First-principles data

compound	space group	method	result
N2NbTa	Imm2	DFT (r2SCAN)	unit cell volume 86.70 Å³; number of formula units Z 2
Al4Mo3Ni2	C222	EAM (force field)	unit cell volume 289.6 Å³; number of atoms in the cell 18
Sn2S3Se	P3m1	PBE+D3(BJ)	unit cell volume (6 atoms) 139.5 Å³
Cd2HgZnS4	Pmm2	PET-OMat-S (machine-learned potential)	unit cell volume 197.7 Å³; number of formula units Z 1
Ce2MgNi2	P4/mbm	PET-OMat-S (machine-learned potential)	unit cell volume (Z = 2) 204.2 Å³
ZnAl3	Pm-3m	DFT (r2SCAN)	unit cell volume 62.96 Å³; number of formula units Z 1; volume per atom 15.74 Å³
Cu2Sn3	P-3m1	r²SCAN+SOC	unit cell volume (Z = 1) 105.3 Å³
half-Heusler GePtTi	-	DFT (r2SCAN)	unit cell volume 210.4 Å³; number of atoms in the cell 12; volume per atom 17.53 Å³